Calculated properties

Calculations on cubic Na3SbSe4 with HSEsol yield a unit cell volume (Z = 2) of 408.6 Å³.